Calculated properties

hexagonal intermetallic TiAuGa (space group P6₃/mmc) was studied in DFT-r2SCAN, where its shear modulus of elasticity equals 56 GPa and its modulus of elasticity equals 148 GPa.